First-principles data

Formula; Space group; System; Theory; Remark; Result
B1 Ca1 N1 Rh1; P4/nmm, tetragonal; -; r²SCAN; -; "quadrupole coupling size (N) 1.21 MHz; highest NQR line (N) 0.904 MHz"
(10-14)-oriented Ca3 Mo1 O6 surface; R3, rhombohedral; -; r²SCAN; may be polar; surface energy 1.11 J/m²
CaNi5AlGa; Cmcm; -; GGA-PBEsol; -; formation energy -0.24 eV per atom
Fd-3m LiGa(100) on P63mc AlN(10-10); -; -; r2SCAN+rVV10; this method failed a lab check: work of separation; work of separation 1.46 J/m²
glassy (HfO2)0.68(SiO2)0.32; -; -; r²SCAN; a learned potential made the glass; static dielectric constant 13.115
Co1 Si1 Tl1; P2_1/m, monoclinic; -; mBEEF; -; volume 16.1 Å³ per atom
Cr1 Rh2 Se4; C2/m, monoclinic; spins 120° spiral; GGA-PBEsol; -; largest spin moment on one atom 2.613 μB
C1 Ge2 Pb7; R3m, rhombohedral; -; r²SCAN; -; lowest optical phonon at the zone centre (negative if imaginary) 14.26 cm⁻¹
O8 P2 Rb1 Ta1; C2/m, monoclinic; -; HSE06+BSE; -; "binding energy of the lowest direct exciton 1.295 eV; energy of the lowest bright exciton 4.169 eV; refractive index at 589 nm with excitons 1.787"
Ba1 Cu3 F12 Li4; Im-3, cubic; -; r²SCAN; -; "site moments (Cu) 0.76 μB; site moments (F) 0.06 μB"
Al2 Ga1 Zr1; Fmmm, orthorhombic; -; HISS; -; calculated band gap 0.00 eV
(10-10)-oriented Cr5 Ga1 surface; P-3m1, trigonal; -; r²SCAN; -; surface energy 2.40 J/m²
NaI3O8; P-4; -; r²SCAN; -; distance to the next valence band 0.00 eV
Ag1 Cr1 I6 Rb2; P-3m1, trigonal; -; mBJ; -; net magnetic moment 0.30 μB per atom
ZrPtNi4; F-43m; at 2.5 GPa; r²SCAN; -; density of states within about 0.2 eV of the Fermi level 0.929 states/eV per atom
Cu1 Mn1 Sb2; Amm2, orthorhombic; -; r²SCAN; -; "wavelength (dip in reflectance) 480 nm; reflectance (dip in reflectance) 55 %"